formula	symmetry	system	method	remark	result
Y4NiTe2Se	P2/m	-	r2SCAN+rVV10	-	compression modulus 67 GPa
Ca2Co3O8	P-1	evaluated at temperature T = 600 K	r2SCAN+U	-	heat-carrier mean free path (median) 25 nm; median group velocity v_g of the heat carriers 3.9 km/s; median lifetime of heat-carrying phonons 5.5 ps
ReWCr10	P-1	biaxially strained by +3% in the (001) plane	HSE06	-	D(E) averaged from about 0.4 eV below to about 0.4 eV above E_F 0.504 states/eV per atom; E(ε) − E(0) 35.73 meV atom⁻¹; mean in-plane stress (negative in compression) 15.46 GPa
HfVF6	Fm-3m	-	r2SCAN + SOC	-	orbital moment μ_L of V for spins parallel to the c axis -0.033 Bohr magnetons; vanadium orbital moment m_orb for S ∥ a -0.033 Bohr magnetons
Pa2I8Cl	C2/m	-	r2SCAN+rVV10	-	magnetic polarization J 0.021 T
IGZO	R3m	F on the O site (FO), Wyckoff position 3a at (0, 0, 0.36), chemical potentials most favourable to the defect	r2SCAN with HSE06 band edges	further charges may be stable	formation energy (charge +1, Fermi level at VBM) -2.75 eV; formation energy (charge 0, Fermi level at VBM) 0.23 eV
melt-quenched amorphous TiO2-Nb2O5-GeO2-La2O3 (molar ratio 49.7:15.9:22.9:11.5)	-	-	r2SCAN+rVV10	a learned potential made the glass	density 4.708 g/cm3; Young's modulus of elasticity 88.615 GPa; average cation coordination 5.756; bond length averaged over all bonds 2.067 Å; formation energy -3.004 eV per atom
Ni15PdGe4	P4/mmm	-	r2SCAN	-	magnetic polarization J 0.22 T; spin polarization P at the Fermi energy -66 %
C8H2O3Br2	P-1	-	r2SCAN+rVV10	-	number of electrons in occupied 2p states per C atom 2.5; VBM-referenced center of mass of the occupied C 2p partial DOS -5.28 eV; number of electrons in occupied 1s states per H atom 0.7; VBM-referenced center of mass of the occupied H 1s partial DOS -5.91 eV; number of electrons in occupied 2p states per O atom 4.5; VBM-referenced center of mass of the occupied O 2p partial DOS -4.04 eV
NiV2Se6	C2/m	-	r2SCAN+rVV10	-	ρ × λ (worst axis) 320 ×10⁻¹⁶ Ω m²
Ni2In-type strontium difluoride	-	-	r2SCAN	elastically unstable	elastic modulus c11 117 GPa; elastic modulus c12 144 GPa; elastic modulus c13 43.2 GPa; elastic modulus c33 74.6 GPa; elastic modulus c44 38.8 GPa
SnMo3Se2Te6	P3m1	-	r2SCAN+rVV10	-	D(E) averaged from about 0.4 eV below to about 0.4 eV above E_F 0.208 states/eV per atom